r²SCAN+rVV10 predicts that Al2Se2Te (space group I4_1md) has a unit-cell volume of 564.0 Å³ and a number of formula units Z of 4.
SevenNet-l3i5 (machine-learned potential) predicts that B2CoMn (space group P2_1/m) has a unit-cell volume (8 atoms) of 64.32 Å³ and a volume per atom of 8.040 Å³.
r²SCAN predicts that O3W (space group Cmcm) has a cell volume V (16 atoms) of 224.8 Å³.
r²SCAN gives LaO2Sb2UZn2 (space group P4mm) a volume of the unit cell of 166.7 Å³ and a number of formula units Z of 1.